Computed values

r2SCAN+U gives Ba2CoGe2O7 [C2/c] a cell volume V (Z = 4) of 766.6 Å³ and a volume per atom of 15.97 Å³.

mBEEF predicts that TaV2SiC4 [P3m1] has a volume of the unit cell of 93.84 Å³ and a number of formula units Z of 1.